First-principles data

| Crystal | Space group | Case | Theory | Remark | Calculated energy gap [eV] | experiment |
|---|---|---|---|---|---|---|
| LaCu2O4 | C2/c | - | HSE | - | 1.81 | - |
| c-Zr3N4 | I-43d, cubic | using the r²SCAN-relaxed structure | G0W0 from r2SCAN, plus r2SCAN's shift by spin-orbit coupling | - | 1.45 | band gap = 1.6 eV (cubic Th3P4 type, direct; spectroscopy combined with theory, soft X-ray spectroscopy) |
| Na2SnSe3 | P21/c, monoclinic | - | HSE | - | 2.30 | - |
| CuAl4MnSe8 | R3m, rhombohedral | - | GGA-PBEsol | - | 0.00 | - |
| Ti2PBi (11-20) | P63/mmc, hexagonal | 7.3 Å thick film | HSE | - | 0.00 | - |
| SrBr2 | P42/mnm, tetragonal | cell parameters taken from CaBr2 | DD-r2SCANH | - | 7.50 | - |
| C12H24B2F8Na5NdO21 | R32, rhombohedral | - | r2SCAN+rVV10 | 4f levels left out | 5.63 | - |
| LaSn2Sb2 | Cmcm, orthorhombic | - | r2SCAN+rVV10 | - | 0.00 | - |
| Rb3BaBi(P2O7)2 | P21, monoclinic | - | HSE | - | 6.36 | - |
| Ge3Si3N8 | R3 | +1.5% biaxial strain in the (0001) plane | HSE | - | 4.25 | - |
| C8H24Cl2N4 | P21/c, monoclinic | - | HSE | - | 6.77 | - |
| HfTi3Bi | C2/m | - | r²SCAN | - | 0.00 | - |